Computed values

Compound & Symmetry & Method & Energy per atom referenced to the I422 atomic arrangement [meV per atom] \\
\hline
tetragonal CaSrB$_{4}$C$_{4}$ & #124 & HSE06 & -1.071 \\